hexagonal Sc-Co-Al compound Sc2Co3Al (space group P6_3/mmc) was studied in DFT-HSE06, where its calculated electronic band gap equals 0.00 eV.
Fm-3m GeTe(100) on Fm-3m AgCl(100) was studied in r2SCAN+rVV10, where its work per unit area to separate the interface into two free surfaces equals 0.523 J/m2, its shortest interfacial contact distance equals 2.77 Å and its interfacial dipole equals -0.730 eV.